Computed values

According to GGA-PBEsol, SbLaO3 (No. 160) has an E_f of -2.37 eV per atom.
According to r2SCAN+U, InCuF5 (No. 15) has an E_f of -2.39 eV per atom.
At the r2SCAN+rVV10 level, ZnLa5Te4 (No. 87) shows an E_f of -1.53 eV per atom.
At the r²SCAN level, PbCdRb2 (No. 63) shows an E_f of -0.26 eV per atom.
At the r²SCAN level, GaAlAsSb (Pmc21) shows an E_f of -0.36 eV per atom.
According to revPBE+D3, vacancy-ordered double perovskite Cs2SnBr6 (Fm-3m) has an E_f of -1.30 eV per atom.
According to HSE, Al5CoY (No. 123) has an E_f of -0.44 eV per atom.
At the r2SCAN+rVV10 level, ScMg2CuTe4 (No. 82) shows an E_f of -0.86 eV per atom.
At the r²SCAN level, SrCrMnP2 (I-4m2) shows an E_f of -0.91 eV per atom.
According to r²SCAN, TiRuW2N4 (Pmm2) has an E_f of -0.48 eV per atom.
According to r²SCAN, Zn3Au4Mn (No. 139) has an E_f of -0.25 eV per atom.
According to r²SCAN, Ru4Sc3Th (No. 166) has an E_f of -0.61 eV per atom.